First-principles data

* ScZrCr$_{4}$ in I-4m2: r2SCAN log moment slope with log volume 1.40, hydrostatic bulk modulus 70.4 GPa
* Na$_{2}$MgGeS$_{4}$ in I-4: r2SCAN mean Bader basin volume (Na) 10.5 Å³, mean Bader basin volume (Mg) 6.4 Å³, mean Bader basin volume (Ge) 12.8 Å³, mean Bader basin volume (S) 37.5 Å³
* LaGa3 in P63/mmc, Pb substituting for Ga, 1 in 18: PET-OMat-S (machine-learned potential) substitution energy 0.6 eV
* RbNaCu$_{4}$Cl$_{4}$I$_{2}$ in Pm: HSE06 computed band gap 3.4 eV
* Li3SeF in Pm-3m: RPA@r2SCAN formation energy -2.1 eV/atom
* CuTaSe$_{3}$ in Pnma: r2SCAN elastic constant (C11) 65.3 GPa, elastic constant (C12) 29.2 GPa, elastic constant (C13) 32.0 GPa, elastic constant (C22) 128 GPa, elastic constant (C23) 18.3 GPa, elastic constant (C33) 60.1 GPa
* In$_{6}$MoO$_{12}$ in R-3, oxygen interstitial (O$_\text{i}$), in the growth that favours it most: r2SCAN with HSE06 band edges formation energy with Fermi level at valence band top (charge +3) -1.09 eV, formation energy with Fermi level at valence band top (charge +2) 0.01 eV, formation energy with Fermi level at valence band top (charge +1) 1.05 eV, formation energy with Fermi level at valence band top (charge 0) 2.72 eV, formation energy with Fermi level at valence band top (charge -1) 5.26 eV
* KAuS$_{5}$ in Ibam, arsenic substituting for sulfur (As$_\text{S}$), site 16k at 0.21 0.18 0.11: HSE06 transition level above valence band (+1/0) 0.66 eV, transition level below conduction band (+1/0) 1.96 eV, transition level above valence band (0/-1) 1.72 eV, transition level below conduction band (0/-1) 0.90 eV
* CaF2-type cobalt disilicide: PBE+D3 lattice constant a 5.304 Å [expt.: a = 5.356 Å (CaF2 structure, 298 K)]
* InCrO$_{4}$ in Cmcm: HSE06 computed least direct gap 2.28 eV
* BaCu$_{2}$Se$_{2}$ in Fddd: r2SCAN energy above hull 62 meV/atom, cohesive energy 3.97 eV/atom, density 6.17 g/cm³
* Pb$_{4}$NiS$_{4}$ in P-43m: r2SCAN bulk modulus 43 GPa